PrBr$_2$ in R3m by r2SCAN+rVV10 (remark: 4f levels left out) => energy above the convex hull 2 meV atom⁻¹, ρ$_{calc}$ 5.15 g/cm^3, total moment (4f moments not included) 1 μB per formula unit
PbZrS$_3$ in Pnma by r2SCAN meta-GGA => energy above the convex hull 0.0 meV atom⁻¹, E$_{coh}$ 4.83 eV per atom, ρ$_{calc}$ 5.32 g/cm^3, SOC-corrected formation energy -1.313 eV per atom
RbEuBr$_3$ in I4/mcm by r2SCAN+rVV10 => energy above the convex hull 51 meV atom⁻¹, E$_{coh}$ 3.70 eV per atom, ρ$_{calc}$ 4.19 g/cm^3
CsPu(AsO4)2 in P-3 by r2SCAN+U => energy above the convex hull 31 meV atom⁻¹, ρ$_{calc}$ 4.82 g/cm^3
Ac2PtN2 in I4/mmm by r2SCAN meta-GGA => energy above the convex hull 0.0 meV atom⁻¹, E$_{coh}$ 5.74 eV per atom, ρ$_{calc}$ 11.44 g/cm^3, SOC-corrected formation energy -1.263 eV per atom
CsBiCdI$_6$ in P312 by r2SCAN+rVV10 => energy above the convex hull 61 meV atom⁻¹, E$_{coh}$ 2.31 eV per atom, ρ$_{calc}$ 4.56 g/cm^3, SOC-corrected formation energy -0.781 eV per atom
ScGaAl$_2$S$_6$ in C2/c by r2SCAN meta-GGA => energy above the convex hull 89 meV atom⁻¹, E$_{coh}$ 4.47 eV per atom, ρ$_{calc}$ 2.95 g/cm^3
SrPd$_2$S$_4$ in P2$_1$/m by r2SCAN meta-GGA => energy above the convex hull 38 meV atom⁻¹, E$_{coh}$ 4.06 eV per atom, ρ$_{calc}$ 4.79 g/cm^3